Calculated properties

r2SCAN+rVV10 gives Cs2SnF6 (P-3m1) a net moment per formula unit of 0.00 μB. PBEsol gives PtCrSb2 (P-3m1) (remark: another spin order may be lower) a net moment per formula unit of 3.31 μB. r²SCAN predicts that ZrNbBe2B2 (P63/mmc) has a net moment per formula unit of 0.00 μB. r2SCAN+U predicts that MnSnO3 (R3c) has a net moment per formula unit of 0.00 μB.